According to r2SCAN, LaTaAsO in P4/nmm has a crystal density of 8.76 g/cm3.
At the a learned potential, on a structure that the potential relaxed and DFT didn't level, Na5B6C2N4 in P1 shows a MLIP-relaxed volume (no DFT relaxation) of 15.69 Å³/atom, an E_f (MLIP energy and geometry, not DFT-relaxed) of -0.654 eV per atom and a MLIP energy above competing phases (MLIP-relaxed structure, no DFT relaxation) of 46 meV atom⁻¹.
According to r2SCAN+rVV10, ZrRuI6 in P31m has an upper limit of the phonon spectrum of 234 cm^-1, a highest longitudinal-optic mode frequency at the Brillouin zone centre of 231 cm^-1, a mean phonon frequency of 109 cm^-1, a Debye temperature Θ_D based on the mean phonon frequency ⟨ω⟩ of 208 K, a maximum phonon gap of 28 cm^-1 and a zero-point energy (ZPE) of 20.2 meV atom⁻¹.
At the r2SCAN+rVV10 with HSE06 band edges level, an oxygen vacancy (V_O) in C16H12N2O8 in P-1 (2i position, fractional coordinates 0.31, 0.17, 0.72) (remark: Its formation energy is below zero at every Fermi level, so either the crystal takes up this defect in bulk, or a competing phase that would limit it isn't listed) shows a ZPL of the conduction-band-to-defect transition (initial charge state +1) of 2.56 eV, a reorganization energy for electron capture by the q = +1 defect of 0.60 eV, a mean energy of the phonons coupled to electron capture by a center of charge +1 of 122 meV, a configuration-coordinate crossing-point barrier for electron capture by the +1 charge state of 1.59 eV, a PL peak position for radiative electron capture by the +1 charge state of 1.96 eV and a 300 K emission peak width (FWHM) for capture of a CBM electron by the +1 charge state of 0.65 eV.
At the r2SCAN+rVV10 level, 1T-TaS2/GaS monolayer shows a work of separation without relaxation of 0.250 J/m^2, an equilibrium interlayer distance d_eq of 3.33 Å and a WF of the contact of 5.20 eV.
According to r2SCAN, Cu2AsSe2S in Cmc21 has a DOS-weighted average of E − E_F over occupied Se 4p states of -3.50 eV, an occupation n_3p per S atom of 4.7 and a DOS-weighted average of E − E_F over occupied S 3p states of -3.51 eV.
According to r2SCAN with HSE06 band edges, Li vacancy in RbLiMoO4 in Cc (in the growth that favours it most) has a formation energy (charge +1, Fermi level at VBM) of 1.55 eV, a formation energy (charge 0, Fermi level at VBM) of 2.23 eV and a formation energy (charge -1, Fermi level at VBM) of 3.94 eV.
According to r2SCAN+rVV10, AgGaSnS4 in I-4 has a crystal density of 4.26 g/cm3, a signed distance to the hull of all other phases (positive above) of 37 meV atom⁻¹ and a cohesive energy of 3.68 eV per atom.